BeSiN$_2$ in P$\bar{4}$m2, #115 by HSE06 → smallest HSE06 direct gap between the first and second conduction bands near the band edge (up to 5 eV) 0.01 eV